DFT results

At the DFT-r2SCAN level, Hf2CrPd in P4/mmm shows an energy of formation of -0.3 eV/atom.
According to r2SCAN+rVV10, CrK₆P₄ in P6₃mc has a mean Bader basin volume (K) of 23.1 Å³, a mean Bader basin volume (Cr) of 11.8 Å³ and a mean Bader basin volume (P) of 42.1 Å³.
According to DFT-r2SCAN, Zn₃La₂Ge in Fmmm has a resistivity times mean free path along worst axis of 40.9 ×10⁻¹⁶ Ω m² and a spin polarisation of current of 29 %.
According to r2SCAN+U, CrBiCaO₅ in Pbca has a net moment of 0.1 μB/atom.